CsYCuBr6 in P1
functional: r2SCAN+rVV10
magnetic moment: 0.11 μB/atom

tetragonal FeRh4Zn2In in P4/mmm, No. 123
functional: r2SCAN
magnetic moment: 0.57 μB/atom

cubic Sr2MnZrO6 in Fm-3m, No. 225
functional: r2SCAN+U
magnetic moment: 0.00 μB/atom

tetragonal CaMnCoGe2 in I-4m2, No. 119
functional: r2SCAN
magnetic moment: 0.46 μB/atom

Na2CrTi3(PO4)6 in P1
functional: r2SCAN+U
magnetic moment: 0.06 μB/atom

β-Ti3Au in Pm-3n
functional: RPBE
magnetic moment: 0.00 μB/atom

trigonal Sc2TeO6 (scandium tellurate) in P321, No. 150
functional: r2SCAN+D4
magnetic moment: 0.00 μB/atom

cubic CaGd2O4 in Fd-3m, No. 227
functional: r2SCAN
magnetic moment: 0.00 μB/atom

tetragonal PdO2 (palladium(IV) oxide) in P42/mnm, No. 136
functional: r2SCAN
magnetic moment: 0.05 μB/atom

triclinic Rb2Cu3CoF12 in P-1, No. 2
functional: r2SCAN+U
magnetic moment: 0.11 μB/atom

tetragonal U2Rh2In in P4/mbm, No. 127
functional: HSE06
magnetic moment: 0.85 μB/atom

LaZnPO in P4/nmm
functional: r2SCAN
magnetic moment: 0.00 μB/atom